Simulation summary

Calculations on URu2Si2 (I4/mmm) with r²SCAN yield a total spin moment of 2.33 μB/formula unit.

Calculations on ZnGa2GeN4 (P-42m) with r2SCANh yield a total spin moment of 0.00 μB/formula unit.

Calculations on MgBeH4 (Cmcm) with HSE yield a total spin moment of 0.00 μB/formula unit.

With PBEsol+SOC, we obtain for FeCo3Ni8 (P-31m) a total spin moment of 12.60 μB/formula unit.

Calculations on BaCoN (P4/mmm) with r2SCAN+rVV10 yield a total spin moment of 0.00 μB/formula unit.

Calculations on Cr3GaC2 (P63/mmc) with GGA-PBEsol yield a total spin moment of 1.49 μB/formula unit.

With HSE, we obtain for HfZrCo4 (P-3m1) (remark: doubtful: the cell isn't fully relaxed; another spin order may be lower) a total spin moment of 6.26 μB/formula unit.

With r²SCAN, we obtain for W2GeSi3 (P4/nmm) a total spin moment of 0.00 μB/formula unit.